Calculated properties

## GdCuO₂ in P6₃/mmc, #194
HSE06 results
remark: other calculations of this phase find no net moment
net moment per formula unit: 7.0 μB

## NbRh₆Be₅ in Immm, #71
r2SCAN results
magnetic moment: 0.00 μB per formula unit

## YBiTeS₂ in P3m1, #156
r2SCAN+rVV10 results
net magnetic moment: 0.00 μB/formula unit

## V₂WSi in P4₂/mmc, #131
r2SCAN results
net magnetic moment: 0.00 μB/formula unit

## Sr2PrY2As4Br in R-3m
r2SCAN+rVV10 results
remark: 4f moments left out
magnetic moment per formula unit: 0.00 μB

## KOH·2H2O in Pmm2
r2SCAN results
total spin moment: 0.00 μB/formula unit

## L11 PtAg in R3̄m, #166
PBEsol results
total magnetic moment: 0.00 μB/formula unit

## V₁₀In₆C in P3̄1m, #162
r2SCAN results
remark: the magnetic order is undecided
magnetic moment: 1.35 μB per formula unit

## ZrFeCo₄ in F4̄3m, #216
r2SCAN results
magnetic moment: 8.66 μB/formula unit

## MgAu2O4 in I41/a
B3LYP results
total spin moment: 0.00 μB per formula unit

## Gd₁₂Ga₄O₂₃ in Pm, #6
r2SCAN results
remark: the magnetic order is undecided
magnetic moment: 0.00 μB/formula unit

## Li₂ScCu₂Al in P3m1, #156
PBE results
magnetic moment per formula unit: 0.00 μB